Simulation summary

cubic SrBaZrVO<sub>6</sub> (F-43m); vdW-DF-C09 (remark: another spin order may be lower); magnetic moment: 1.00 μB per formula unit
hexagonal SrThF<sub>6</sub> (P-6); PBE0; magnetic moment: 0.00 μB per formula unit
orthorhombic SrTi<sub>4</sub>O<sub>9</sub> (Pmmn); r2SCAN; magnetic moment: 0.00 μB per formula unit
orthorhombic TlGaF<sub>4</sub> (Pnma); r2SCAN+rVV10; magnetic moment: 0.00 μB per formula unit
monoclinic Sc<sub>2</sub>Ga<sub>5</sub>AlO<sub>12</sub> (P2<sub>1</sub>); r2SCAN; magnetic moment: 0.00 μB per formula unit
hexagonal LiMo<sub>2</sub>N<sub>3</sub> (P6<sub>3</sub>/mcm); r2SCAN; magnetic moment: 1.00 μB per formula unit
ScFe6Zn6 (Immm); r2SCAN; magnetic moment: 13.41 μB per formula unit
tetragonal rubidium hydrosulfide (P4/nmm); r2SCAN+rVV10; magnetic moment: 0.00 μB per formula unit
rhombohedral GaVI<sub>3</sub> (R3c); r2SCAN+rVV10; magnetic moment: 3.0 μB per formula unit
orthorhombic GeSeS (Pmmn); r2SCAN+D4; magnetic moment: 0.00 μB per formula unit
orthorhombic Cl5PrRb2 (Pnma); r2SCAN+rVV10 (remark: 4f moments left out); magnetic moment: 0.00 μB per formula unit
tetragonal FeBeSi (P4/nmm); r2SCAN; magnetic moment: 2.14 μB per formula unit
tetragonal LuHfAu<sub>4</sub> (P4/mmm); r2SCAN; magnetic moment: 0.00 μB per formula unit
orthorhombic Mo<sub>2</sub>Co<sub>2</sub>BeSi (Cmcm); r2SCAN; magnetic moment: 1.97 μB per formula unit
monoclinic NaOsAsO<sub>6</sub> (C2); r2SCAN; magnetic moment: 0.00 μB per formula unit
cobalt triphosphide skutterudite; r2SCAN; magnetic moment: 0.00 μB per formula unit